DFT results

SrLaAlTiO6 (space group F-43m) / B3LYP / volume of the conventional unit cell 462.4 Å³ / number of formula units Z 4
ordered Ge1.5Sn0.5SiN4 (space group Pm) / r2SCAN meta-GGA / unit cell volume (14 atoms) 172.0 Å³ / volume per atom 12.28 Å³
LiCo2AsO6 (space group C2/m) / r2SCAN meta-GGA / unit-cell volume 200.6 Å³ / number of formula units Z 2
SrScS2 (space group R-3m) / r2SCAN meta-GGA / unit-cell volume (hexagonal axes) 261.4 Å³ / number of atoms in the cell 12
RuCu2Al3 (space group P4/mmm) / r2SCAN+rVV10 / conventional cell volume (6 atoms) 77.97 Å³ / volume per atom 13.00 Å³
ZrTi2TaGe2 (space group P4mm) / r2SCAN meta-GGA / unit cell volume (6 atoms) 102.4 Å³
ErPO4 (space group I41/amd) / revPBE / unit cell volume (24 atoms) 294.5 Å³
Fr4Mg2SeS3 (space group Cm) / PET-MAD-S 1.6 (machine-learned potential) (remark: doubtful: it relaxed to a cell whose proportions differ from the given one's by over 8%) / cell volume (20 atoms) 721.7 Å³ / volume per atom 36.09 Å³
LuYCu2O4 (space group P-3m1) / r2SCAN meta-GGA / unit cell volume (8 atoms) 119.1 Å³
Sn2PbSiGe4 (space group Pm) / PET-MAD-S 1.6 (machine-learned potential) / unit cell volume (8 atoms) 222.4 Å³
Ni3CoMnGeO8 (space group R3m) / r2SCAN+U / cell volume (hexagonal axes) 425.9 Å³ / number of atoms in the cell 42
FeGaF5 (space group Cmcm) / PBE+U / conventional cell volume (28 atoms) 372.4 Å³ / volume per atom 13.30 Å³